Computed values

[ensemble Monte Carlo (on r²SCAN's valleys corrected by HSE06)] MgZn2S3 (space group Cmc21): mean electron velocity over the first 50 nm of travel (E = 100 kV/cm) = 1.75 10⁷ cm/s, electron drift velocity under an applied field of 100 kV/cm = 1.82 10⁷ cm/s
[ensemble Monte Carlo (on r²SCAN's valleys corrected by HSE06, with an input set by hand)] Mg2HgZnTe4 (space group No. 82), bands: hse06, direction: fastest, kelvin: 300, field: 100, length: 50, alpha: 0.95, height: 0.79 (remark: with an input chosen by hand): mean electron velocity over the first 50 nm of travel (E = 100 kV/cm) = 2.98 10⁷ cm/s, longitudinal electron mobility (∥ E, Monte Carlo) = 610 cm2/V·s
[ensemble Monte Carlo (on r²SCAN's valleys corrected by HSE06)] LiIn2AsS2 (space group No. 119), bands: hse06, direction: fastest, kelvin: 300, field: 100, length: 50: mean electron velocity over the first 50 nm of travel (E = 100 kV/cm) = 2.85 10⁷ cm/s, longitudinal electron mobility (∥ E, Monte Carlo) = 740 cm2/V·s